Calculated properties

compound	space group	case	theory	remark	directionally averaged hole effective mass (harmonic mean) [m_e]
AuH₄WNTe₄	No. 82	-	DFT-LDA	-	0.585
ordered MgSn₀.₅Ge₀.₅P₂	No. 82	-	DFT-LDA	-	0.280
cubic perovskite CsCdF3	Pm-3m	-	r2SCAN meta-GGA	doubtful	1.084
ordered LiSe₀.₇₅S₀.₂₅	No. 156	-	MS2	-	0.774
C₅H₄Br₂OS₂	No. 15	at 1 GPa	vdW-DF-cx	-	0.978
CdZn₂Se₂Te	No. 156	-	rev-vdW-DF2	-	0.158
Ga3Al5PAs7	R3m	at 3 GPa	MVS	-	0.353
S₂As₂O₉	No. 14	-	optB88-vdW	-	2.931